Crystal & Symmetry & System & Functional & Sommerfeld coefficient [mJ/(mol K²)] \\
\hline
AlCo2Ti & No. 123 & on the lattice of MnCo2Al & PBEsol+DMFT & 11.224 \\
Pd5V (010) surface & No. 65 & 11.4 Å film & PBEsol+DMFT & 26.058 \\
MoIr5 & Amm2 & - & PBEsol+DMFT & 10.818 \\
NbTaHfC2 & No. 44 & -2% biaxial strain in the (001) plane & PBEsol+DMFT & 3.395 \\